Simulation summary

HgCd3Te4 (I-42m), holes by HSE06 + SOC → Seebeck coefficient at 600 K (doping 1e+18 per cm³) 548 μV/K, Seebeck coefficient at 600 K (doping 1e+19 per cm³) 351 μV/K, Seebeck coefficient at 600 K (doping 1e+20 per cm³) 168 μV/K, Seebeck coefficient at 600 K (doping 1e+21 per cm³) 57 μV/K